Computed values

DFT-r2SCAN gives an isolated B solute atom in Hf3ZrC2 in No. 166 a C-site substitutional solution enthalpy of B of -1.38 eV, a solution energy of B on the C site at saturation of 0.21 eV and a ΔV per B-for-C substitution of 3.6 Å³.

GAM gives CoCuAl2 in No. 44 (remark: doubtful: it relaxed to a cell whose proportions differ from the given one's by over 8%) a minimum optical phonon frequency ω_min at the Γ point (imaginary modes negative) of 149.8 cm⁻¹.

r2SCAN with HSE06's shift gives amorphous Si46Al33Ge21 oxide (remark: a learned potential made the glass) a calculated Tauc gap energy ET of 5.612 eV and a refractive index (633 nm) of 1.555.

r2SCAN+rVV10 gives the (101) facet of chalcopyrite ZnGeSb2 (outermost layer a half-occupied layer of Sb, subsurface Zn, Sb and Ge, from the bulk band edges) a VBM depth below vacuum of 4.23 eV.

DFT-r2SCAN gives Na4P3 in No. 63 a 1D u_rms(Na) at 0 K of 0.075 angstrom and a 1D u_rms(P) at 0 K of 0.058 angstrom.

r2SCAN+rVV10 gives C19H13Cl2NO2S in No. 2 a distance to the convex hull of 267 meV per atom, a cohesive energy of 5.17 eV atom⁻¹ and a calculated density of 1.56 g/cm³.

DFT-r2SCAN predicts that MgNi3S4 in No. 166 has a compression modulus of 102 GPa.

DFT-HSE06 predicts that Y7Ta3O18 in No. 2 has a calculated E_gap of 4.55 eV.